Calculated properties

patrónite (vanadium tetrasulphide), neutral Va_V, V-rich chemical potentials
functional: r2SCAN+rVV10
unrelaxed defect formation energy: 5.54 eV
change in total magnetization: 1 μ_B

holmium cobalt telluride (Ho₆CoTe₂) [P6̄2m, no. 189], neutral v_Ho, 3f site (0.4, 0, 0), under Ho-rich conditions
functional: r2SCAN+rVV10
unrelaxed defect formation energy: 1.88 eV